Calculated properties

With MACE-MPA-0 (machine-learned potential), we obtain for YZr2Co4Zn in R-3m (remark: doubtful: it relaxed to a cell whose proportions differ from the given one's by over 8%) an elastic constant C44 of 59.53 GPa, a Poisson's ratio (Hill average) of 0.337, a longitudinal speed of sound in a polycrystal of 4.844 km/s, a transverse speed of sound in a polycrystal of 2.404 km/s and an elastic Debye temperature of 318.5 K.
Calculations on MgNi2B2 in I4/mmm with MACE-MPA-0 (machine-learned potential) yield an elastic constant C44 of 87.99 GPa, a Poisson's ratio (Hill average) of 0.280, a longitudinal speed of sound in a polycrystal of 7.224 km/s, a transverse speed of sound in a polycrystal of 3.991 km/s and an elastic Debye temperature of 617.7 K.
As measured, YMg (Pm-3m) has a C44 of 39 GPa. With vdW-DF-cx, we obtain for B2 YMg an elastic constant C44 of 39.8 GPa and an elastic constant C66 of 39.8 GPa.
Calculations on ZrTiNi in P4/nmm with PET-OMat-S (machine-learned potential) yield an elastic constant C44 of 45.09 GPa, a Poisson's ratio (Hill average) of 0.353, a longitudinal speed of sound in a polycrystal of 5.148 km/s, a transverse speed of sound in a polycrystal of 2.453 km/s and an elastic Debye temperature of 322.2 K.
With MACE-MPA-0 (machine-learned potential), we obtain for Au2AgSn in P4/mmm an elastic constant C44 of 17.03 GPa and a Poisson's ratio (Hill average) of 0.428.
With HSE06, we obtain for MgLuScIn in F-43m an elastic constant C44 of 67.86 GPa and a Poisson's ratio (Hill average) of 0.274.
Calculations on LiBiH6 in P312 with PET-MAD-S 1.6 (machine-learned potential) yield an elastic constant C44 of 14.93 GPa, a Poisson's ratio (Hill average) of 0.253, a longitudinal speed of sound in a polycrystal of 2.911 km/s, a transverse speed of sound in a polycrystal of 1.675 km/s and an elastic Debye temperature of 250.0 K.
With PET-OMat-S (machine-learned potential), we obtain for ordered Mg0.2Zn0.8Se0.2Te0.8 in R3m an elastic constant C44 of 16.02 GPa, a Poisson's ratio (Hill average) of 0.303, a longitudinal speed of sound in a polycrystal of 3.673 km/s, a transverse speed of sound in a polycrystal of 1.952 km/s and an elastic Debye temperature of 210.6 K.
Calculations on Pb2AlTaO6 in Fm-3m with PBEsol yield an elastic constant C44 of 110.1 GPa, a median energy of the optical transitions of 5.972 eV, a Poisson's ratio (Hill average) of 0.279, a longitudinal speed of sound in a polycrystal of 5.665 km/s, a transverse speed of sound in a polycrystal of 3.138 km/s and an elastic Debye temperature of 454.5 K.
With r2SCAN, we obtain for paraelectric antimony sulfoiodide an elastic constant C44 of 13.4 GPa and an elastic constant C66 of 3.8 GPa.
With MACE-MPA-0 (machine-learned potential), we obtain for V3FePt12 in P4/mmm an elastic constant C44 of 133.0 GPa and a Poisson's ratio (Hill average) of 0.309.
Calculations on B3N2P in P3m1 with MACE-MPA-0 (machine-learned potential) yield an elastic constant C44 of 160.2 GPa, a Poisson's ratio (Hill average) of 0.278, a Vickers hardness (empirical estimate) of 20.40 GPa, a longitudinal speed of sound in a polycrystal of 11.58 km/s, a transverse speed of sound in a polycrystal of 6.417 km/s and an elastic Debye temperature of 1077 K.
Calculations on Ni4ZnAl3 in P4/mmm with SevenNet-0 (machine-learned potential) yield an elastic constant C44 of 62.86 GPa and a Poisson's ratio (Hill average) of 0.406.
With PET-MAD-S 1.6 (machine-learned potential), we obtain for ZnSiN2 (zinc silicon nitride) in R3m an elastic constant C44 of 83.63 GPa, a Poisson's ratio (Hill average) of 0.273, a longitudinal speed of sound in a polycrystal of 8.117 km/s, a transverse speed of sound in a polycrystal of 4.532 km/s and an elastic Debye temperature of 687.3 K.
With PET-OMat-S (machine-learned potential), we obtain for Sc3Ir4Zn in R-3m an elastic constant C44 of 54.99 GPa, a Poisson's ratio (Hill average) of 0.329, a longitudinal speed of sound in a polycrystal of 4.472 km/s, a transverse speed of sound in a polycrystal of 2.260 km/s and an elastic Debye temperature of 298.6 K.
Calculations on Sc3Au2In in P4/mmm with SevenNet-l3i5 (machine-learned potential) yield an elastic constant C44 of 29.38 GPa, a Poisson's ratio (Hill average) of 0.382, a longitudinal speed of sound in a polycrystal of 3.631 km/s, a transverse speed of sound in a polycrystal of 1.585 km/s and an elastic Debye temperature of 193.2 K.
With PET-OMat-S (machine-learned potential), we obtain for Pt3PdNi4 in P4mm an elastic constant C44 of 107.4 GPa, a Poisson's ratio (Hill average) of 0.330, a longitudinal speed of sound in a polycrystal of 4.622 km/s, a transverse speed of sound in a polycrystal of 2.327 km/s and an elastic Debye temperature of 328.2 K.
With r2SCAN, we obtain for ordered Cd0.25Hg0.75Te in I-42m an elastic constant C44 of 19.78 GPa, a Poisson's ratio (Hill average) of 0.347, a longitudinal speed of sound in a polycrystal of 2.854 km/s, a transverse speed of sound in a polycrystal of 1.381 km/s and an elastic Debye temperature of 140.6 K.
With PET-OMat-S+D3(BJ) (machine-learned potential), we obtain for LaCdGeI in R-3m an elastic constant C44 of 3.66 GPa and a Poisson's ratio (Hill average) of 0.324.
Calculations on PdAuCuSn2 in P3m1 with PET-MAD-S 1.6 (machine-learned potential) yield an elastic constant C44 of 15.20 GPa, a Poisson's ratio (Hill average) of 0.406, a longitudinal speed of sound in a polycrystal of 3.360 km/s, a transverse speed of sound in a polycrystal of 1.336 km/s and an elastic Debye temperature of 169.1 K.
With PET-OMat-S+D3(BJ) (machine-learned potential), we obtain for InGaBP3 in P3m1 an elastic constant C44 of 13.99 GPa, a Poisson's ratio (Hill average) of 0.352, a Vickers hardness (empirical estimate) of 4.376 GPa, a longitudinal speed of sound in a polycrystal of 5.467 km/s, a transverse speed of sound in a polycrystal of 2.611 km/s and an elastic Debye temperature of 329.0 K.